| Compound | Space group | Method | Result |
|---|---|---|---|
| monoclinic Cu3SiSeS3 | Cm, No. 8 | r2SCAN | shear modulus 31.9 GPa; Young's modulus E 85.1 GPa; Poisson ratio 0.33; calculated density 4.51 g cm⁻³; incompressibility K 85.9 GPa; universal anisotropy index A^U 0.96 |
| Zn2SiO4-III | Pnma | r2SCAN | shear modulus 38 GPa; Young's modulus E 100 GPa |
| triclinic Y3AuO6 | P-1, No. 2 | r2SCAN | shear modulus 69.2 GPa; Young's modulus E 181 GPa; Poisson ratio 0.30; calculated density 6.86 g cm⁻³; incompressibility K 150 GPa; universal anisotropy index A^U 0.58 |
| hexagonal Zr4AlC3 | P63/mmc, No. 194 | r2SCAN | shear modulus 125 GPa; Young's modulus E 298 GPa; Poisson ratio 0.20; calculated density 5.81 g cm⁻³; incompressibility K 163 GPa; universal anisotropy index A^U 0.05 |